Simulation summary

Q: What does r²SCAN+U give for Zn2CoF6 (R3)?
A: The volume of the conventional unit cell (hexagonal axes, Z = 3) is 333.7 Å³.

Task: estimate the HSE result for GaPt₄Si (P4/mmm, #123).
Answer: conventional cell volume (Z = 1) 94.43 Å³